## CaLa2Pd4Ga2 in C2/m
r2SCAN results
ε$_2$ at 0.5 eV excluding the intraband (Drude) term: 78
ε$_2$ at 0.75 eV excluding the intraband (Drude) term: 50
ε$_2$ at 1 eV excluding the intraband (Drude) term: 35
ε$_2$ at 1.25 eV excluding the intraband (Drude) term: 25
ε$_2$ at 1.5 eV excluding the intraband (Drude) term: 20
ε$_2$ at 2 eV excluding the intraband (Drude) term: 12

## trigonal SrMgAu$_2$Ge$_2$ in #164
r2SCAN results
ε$_2$ at 0.5 eV excluding the intraband (Drude) term: 32
ε$_2$ at 0.75 eV excluding the intraband (Drude) term: 19
ε$_2$ at 1 eV excluding the intraband (Drude) term: 23
ε$_2$ at 1.25 eV excluding the intraband (Drude) term: 22
ε$_2$ at 1.5 eV excluding the intraband (Drude) term: 17
ε$_2$ at 2 eV excluding the intraband (Drude) term: 13